Task: estimate the r2SCAN+rVV10 result for melt-quenched amorphous SiN (atomic ratio Si:N = 48:52, ρ = 2.686 g/cm³) (remark: a learned potential made the glass).
Answer: vibrational entropy at 300 K 1.34 k_B per atom and zero-point energy 102 meV/atom